Simulation summary

Ca4F2O7Si2 (P2_1/c), Ca vacancy, at (0.33, 0.14, 0.92), Wyckoff 4e, for the growth condition that minimizes the defect's E_f | r2SCAN with HSE06 band edges (remark: further charges may be stable) | formation energy (charge +2, Fermi level at VBM): 4.65 eV | formation energy (charge -1, Fermi level at VBM): 4.54 eV | formation energy (charge -2, Fermi level at VBM): 6.95 eV
Cd4S3Se (Pmn2_1), substitutional Li impurity at the Cd site, 2a site at x = 0, y = 0.16, z = 0, growth conditions giving the lowest defect formation energy | r2SCAN+rVV10 with HSE06 band edges (remark: further charges may be stable) | formation energy (charge +1, Fermi level at VBM): 1.32 eV | formation energy (charge 0, Fermi level at VBM): 1.14 eV | formation energy (charge -1, Fermi level at VBM): 1.46 eV